Computed values

r2SCAN run on NiRhCuGe [F-43m] finished: mean Bader charge (Ni) = 0.02 e, mean Bader charge (Rh) = -0.51 e, mean Bader charge (Cu) = 0.19 e, mean Bader charge (Ge) = 0.31 e
r2SCAN with spin–orbit coupling run on RbPO3 [P21/c], p-type conduction (remark: The holes are so heavy that they may hop rather than move in bands, which the calculation assumes) finished: highest power factor over relaxation time (600 K) = 4.9 ×10¹⁰ W/(m K² s), highest power factor over relaxation time (900 K) = 4.5 ×10¹⁰ W/(m K² s)
r2SCAN+rVV10 with HSE06 band edges run on ScAlN2(100) (Pmc21) [wurtzite (11-20)]/Ge2ON2(100) (Cmc21) interface finished: valence offset (film less substrate) = 1.06 eV, conduction offset (film less substrate) = 0.82 eV
PBEsol run on CoSi [P21/c] finished: energy of formation = -0.7 eV per atom [lab value: CoSi (P213): formation enthalpy = -100.8 kJ/mol (298 K)]
HSE06+D3(BJ) run on ZrVBr6 [P-31m] finished: mean electron mass = 1.02 electron masses
r2SCAN run on Cs2IrF6 [P-3m1] finished: mean Bader charge (Cs) = 0.94 e, mean Bader charge (Ir) = 2.14 e, mean Bader charge (F) = -0.67 e
r2SCAN run on NbIr3In2 [P4/mmm] finished: resistivity times mean free path along worst axis = 10.9 ×10⁻¹⁶ Ω m²
r2SCAN+rVV10 run on C4H5LiO6 [P21] finished: mean Bader charge (Li) = 0.91 e, mean Bader charge (H) = 0.42 e, mean Bader charge (C) = 1.13 e, mean Bader charge (O) = -1.26 e
r2SCAN-L run on HfAlNbN3 [P3m1] finished: density of states within about 0.2 eV of the Fermi level = 0.176 states/eV per atom
r2SCAN+rVV10 run on La5AsS5 [C2/m] finished: elastic constant (C11) = 116 GPa, elastic constant (C12) = 24.9 GPa, elastic constant (C13) = 45.5 GPa, elastic constant (C22) = 169 GPa, elastic constant (C23) = 25.8 GPa, elastic constant (C33) = 128 GPa
r2SCAN run on Ca3Sn [Pnma] finished: volume = 32 Å³ per atom
vdW-DF3-opt2 run on YPdZn [P-62m], (10-10) surface plane, film 18.7 angstroms in thickness finished: density of states within about 0.2 eV of the Fermi level = 0.728 states/eV per atom
PBEsol+U run on CaV4O9 [P4/n] (remark: without LO-TO splitting) finished: top optical phonon = 1008 cm⁻¹
LDA run on NbPd4 [I4/m], -1% equibiaxial strain in (001) finished: density of states within about 0.2 eV of the Fermi level = 0.817 states/eV per atom
r2SCAN+rVV10 run on La7MnCl12 [R-3] finished: energy above hull = 95 meV/atom, cohesive energy = 4.66 eV/atom, density = 3.76 g/cm³
r2SCAN run on Ca3Al4Si2 [P-62m] (remark: metallic, and in good metals electrons carry most of the heat) finished: bulk over shear modulus = 1.56, longitudinal sound speed = 6.79 km/s, transverse sound speed = 3.99 km/s, mean sound speed = 4.42 km/s, Debye temperature = 478 K, minimum lattice thermal conductivity = 1.1 W/(m K)